a-Ge0.3333O0.6667, Bi_Ge by HSE06 hybrid DFT (remark: this method missed its lab check; a learned potential made the glass) -> standard deviation over sites of the vertical level above valence band (charge +1 to 0) 0.35 eV, standard deviation over sites of the vertical level above valence band (charge 0 to +1) 0.35 eV, standard deviation over sites of the vertical level above valence band (charge 0 to -1) 0.35 eV, standard deviation over sites of the vertical level above valence band (charge -1 to 0) 0.61 eV
a-Zr0.3333O0.6667, Au_Zr by HSE06 hybrid DFT (remark: this method missed its lab check; a learned potential made the glass) -> standard deviation over sites of the vertical level above valence band (charge 0 to -1) 0.42 eV, standard deviation over sites of the vertical level above valence band (charge -1 to -2) 0.20 eV, standard deviation over sites of the vertical level above valence band (charge -2 to -1) 0.38 eV, standard deviation over sites of the vertical level above valence band (charge -2 to -3) 0.45 eV, standard deviation over sites of the vertical level above valence band (charge -3 to -2) 0.37 eV
amorphous TiO2, Ca on Ti's site by HSE06 hybrid DFT (remark: this method missed its lab check; a learned potential made the glass) -> standard deviation over sites of the vertical level above valence band (charge -1 to -2) 0.28 eV
amorphous HfAl2O5, V on Hf's site by HSE06 hybrid DFT (remark: this method missed its lab check; a learned potential made the glass; often inside a band) -> standard deviation over sites of the vertical level above valence band (charge -1 to -2) 0.20 eV
a-Al0.5N0.5, Mg_Al by HSE06 hybrid DFT (remark: this method missed its lab check in oxides; a learned potential made the glass; only 3 of 6 sites gave a value) -> standard deviation over sites of the vertical level above valence band (charge 0 to -1) 0.56 eV
amorphous In2O3, Se on O's site by HSE06 hybrid DFT (remark: this method missed its lab check; a learned potential made the glass; often inside a band) -> standard deviation over sites of the vertical level above valence band (charge +1 to 0) 0.23 eV
a-In0.1429Ga0.1429Zn0.1429O0.5714, La_In by HSE06 hybrid DFT (remark: this method missed its lab check; a learned potential made the glass; only 3 of 6 sites gave a value) -> standard deviation over sites of the vertical level above valence band (charge +1 to 0) 0.35 eV
a-Al0.2857Mg0.1429O0.5714, H_i by HSE06 hybrid DFT (remark: this method missed its lab check; a learned potential made the glass; only 3 of 6 sites gave a value) -> standard deviation over sites of the vertical level above valence band (charge 0 to +1) 1.96 eV